Formula	Symmetry	Case	Functional	Remark	Result
HfTa₁₄Nb	#65	-	DFT-r2SCAN	-	Fermi-level DOS projected onto Hf 5d orbitals (per eV per Hf atom) 1.11; Fermi-level DOS projected onto Ta 5d orbitals (per eV per Ta atom) 1.10; Fermi-level DOS projected onto Nb 4d orbitals (per eV per Nb atom) 0.97
tetragonal rutile SnO₂	-	indium–zinc complex (In_Sn–Zn_Sn)	DFT-r2SCAN	-	E_bind (In_Sn (q = -1) + Zn_Sn (q = -1) ⇌ (In_Sn-Zn_Sn) (q = -2), > 0 is attractive) -0.23 eV; E_bind (In_Sn (q = -1) + Zn_Sn (q = -2) ⇌ (In_Sn-Zn_Sn) (q = -3), > 0 is attractive) -0.74 eV
RhIrO₄	#65	-	DFT-r2SCAN	-	ΔHf -1.0 eV/atom
MnNpO₄(OH)₂	#2	-	r2SCAN+U	-	magnitude of the H quadrupole coupling constant 0.282 MHz; highest-frequency H NQR line 0.217 MHz
Ni₂₁SnB₂₀	#221	-	DFT-r2SCAN	-	bandgap calculated with spin–orbit coupling (SOC) 0.00 eV
Sr₂IrIn₈	#123	-	DFT-r2SCAN	-	volume-specific absorption cross-section σ_abs/V of a small sphere in H₂O (400–700 nm) 17 μm²/μm³; volume-specific absorption cross-section σ_abs/V of a small sphere in H₂O (700–1350 nm) 3.2 μm²/μm³
CrRuIrGa	F-43m	(110) surface, 10.5 Å film	BEEF-vdW	not the ground state	workfunction 4.9 eV
Pr2Pd2O5	P42/m	-	DFT-r2SCAN	-	electron band mass 1.50 m0
I4/mmm VNi3(112) on Pnma NiSi(011)	-	-	r2SCAN+rVV10	-	interface separation energy 4.07 J m-2; shortest interatomic distance across the interface 2.10 Å; contact potential difference Φ(VNi₃) − Φ(NiSi) 0.318 eV
La3SiN	Pnma	-	r2SCAN+rVV10	-	nearest-neighbour bond length d(La–N) 2.54 Å; nearest-neighbour bond length d(La–Si) 3.10 Å
Ti4RuS8	C2/m	-	DFT-r2SCAN	-	absorptive part of the interband relative permittivity at 3 eV 7.5; absorptive part of the interband relative permittivity at 5 eV 8.8
4H-SiC	-	sulfur–carbon complex (S_C–Cᵢ)	DFT-r2SCAN	S_C–C_i(0) has rearranged away from the named sites	E(+/0) - E_VBM 0.77 eV
Mg₂AgAlTe₄	#121	titanium at the aluminum position, 1 out of 5	DFT-HSE06	doubtful: it includes the strain energy of another functional's geometry	energy of substitution 0.0 eV
Dion–Jacobson CsNdTa₂O₇	#123	-	DFT-r2SCAN	has imaginary modes	electronic dielectric constant 3.95; real part of the refractive index 1.99; Δn 0.098; below-gap reflectance 0.109; electronic polarizability αe 20.3 Å³ per formula unit; highest infrared-active longitudinal optical mode frequency 921 cm^-1
trigonal Ta₂C (0001)/orthorhombic K₂PtS₂ (011) interface	-	-	r2SCAN+rVV10 with HSE06 band edges	this method failed a lab check: a barrier's change between two metals on one substrate	Schottky barrier to the conduction band 0.34 eV; Schottky barrier to the valence band 2.07 eV
Zr₃Si₂/H-terminated diamond (100) contact	-	-	DFT-r2SCAN	-	specific interfacial energy 2.22 J m-2